When hexagonal Li3O2 (P6_3/mmc, no. 194) (element: O) is calculated with harmonic phonons in HSE06 (as a correction to r2SCAN's, with PBEsol's Born charges), the ZPE (HSE06) is 72.1 meV atom⁻¹, the HSE06 vibrational entropy S_vib at 298 K is 77.0 J/(mol K), the lattice heat capacity at 298 K from HSE06 harmonic phonons is 92.5 J/(mol K), the phonon band centre ωav of O at the HSE06 level is 335 cm⁻¹ and the HSE06 mean force constant of O is 123 N/m.